Simulation summary

Compound & Symmetry & Theory & Calculated least direct gap [eV] & Calculated band gap with spin-orbit coupling [eV] \\
\hline
C6H8FNO2 & No. 76 & HSE06 hybrid DFT & 7.14 & 7.14 \\